Computed values

## trigonal GeO2(10-11) covered by cubic VH2(111)
r2SCAN+rVV10 results
shortest interatomic distance across the interface: 1.76 angstrom

## orthorhombic Ag2BaSnS4(010) covered by hexagonal Mg(10-10)
r2SCAN+rVV10 results
shortest interatomic distance across the interface: 2.37 angstrom
interfacial dipole: -1.03 eV

## monoclinic NiPS3(001) covered by cubic ZnAl2O4(111)
r2SCAN+rVV10 results
shortest interatomic distance across the interface: 2.31 angstrom

## tetragonal GeO2(110) covered by orthorhombic Zn2SnO4(001) [spinel (100)]
r2SCAN+rVV10 results
shortest interatomic distance across the interface: 1.81 angstrom

## tetragonal CuAlSe2(101) covered by bcc Cs(110)
r2SCAN+rVV10 results
shortest interatomic distance across the interface: 3.28 angstrom
interfacial dipole: -1.93 eV

## cubic PbSe(100) covered by cubic PtAl(100)
r2SCAN+rVV10 results
shortest interatomic distance across the interface: 2.63 angstrom

## orthorhombic Sc2S3(001) covered by hexagonal Cr2AlC(0001)
r2SCAN+rVV10 results
shortest interatomic distance across the interface: 2.30 angstrom
interfacial dipole: 0.42 eV

## zinc-blende AlSb(110) covered by bcc W(110)
r2SCAN+rVV10 results
shortest interatomic distance across the interface: 2.57 angstrom
interfacial dipole: 0.979 eV

## tetragonal Bi2O2Se(103) covered by cubic Y3Al5O12(110)
r2SCAN+rVV10 results
shortest interatomic distance across the interface: 1.79 angstrom

## tetragonal ZnSnAs2(100) covered by cubic CdSe(100), fit 3
r2SCAN+rVV10 results
shortest interatomic distance across the interface: 2.46 angstrom

## rhombohedral KLaTe2(0001) covered by cubic LaPt2(111)
r2SCAN+rVV10 results
shortest interatomic distance across the interface: 2.65 angstrom
interfacial dipole: 2.79 eV

## tetragonal GeO2(100) covered by C15 NdPt2(100)
r2SCAN+rVV10 results
shortest interatomic distance across the interface: 2.29 angstrom
interfacial dipole: -3.75 eV

## cubic NaBr(110) covered by rhombohedral PtTe(0001)
r2SCAN+rVV10 results
shortest interatomic distance across the interface: 3.36 angstrom
interfacial dipole: 0.0413 eV

## monoclinic ZnAs2(100) covered by orthorhombic PtGe(101)
r2SCAN+rVV10 results
shortest interatomic distance across the interface: 2.44 angstrom
interfacial dipole: 0.711 eV

## zinc-blende AlSb(110) covered by orthorhombic CaTi2O4(021)
r2SCAN+rVV10 results
shortest interatomic distance across the interface: 1.83 angstrom
interfacial dipole: -0.51 eV

## monoclinic ZnV2O6(001) covered by fcc Pt(110)
r2SCAN+rVV10 results
shortest interatomic distance across the interface: 2.02 angstrom
interfacial dipole: 0.30 eV

## SiO2(001) [I-42d] covered by cubic Cu3TaSe4(100)
r2SCAN+rVV10 results
shortest interatomic distance across the interface: 1.80 angstrom
interfacial dipole: -1.52 eV

## tetragonal BaWO4(001) covered by hexagonal WN(10-12)
r2SCAN+rVV10 results
shortest interatomic distance across the interface: 1.96 angstrom
interfacial dipole: 0.92 eV

## cubic Si(100) covered by tetragonal SnO(001)
r2SCAN+rVV10 results
shortest interatomic distance across the interface: 2.57 angstrom
interfacial dipole: -0.866 eV

## cubic Si(111) covered by orthorhombic BaB2Se6(001), fit 4
r2SCAN+rVV10 results
shortest interatomic distance across the interface: 2.28 angstrom

## InSe(0001) [P6_3/mmc] covered by hexagonal Hf2S(0001)
r2SCAN+rVV10 results
shortest interatomic distance across the interface: 2.62 angstrom
interfacial dipole: -1.00 eV

## fergusonite GdNbO4(110) covered by fcc Pd(111), fit 2
r2SCAN+rVV10 results
shortest interatomic distance across the interface: 2.08 angstrom
interfacial dipole: 1.63 eV

## tetragonal NbP(001) covered by cubic SrHg(110)
r2SCAN+rVV10 results
shortest interatomic distance across the interface: 2.90 angstrom

## monoclinic Ba3As14(010) covered by monoclinic Ta2Te3(20-1)
r2SCAN+rVV10 results
shortest interatomic distance across the interface: 2.75 angstrom
interfacial dipole: 0.45 eV